V2ReRu in No. 123 was studied in r²SCAN, where its field gradient Vzz (V) equals 0.07 ×10²¹ V/m², its field gradient's asymmetry (V) equals 0.00, its quadrupole coupling size (V) equals 0.084 MHz, its highest NQR line (V) equals 0.018 MHz, its field gradient Vzz (Re) equals 5.57 ×10²¹ V/m² and its field gradient's asymmetry (Re) equals 0.00.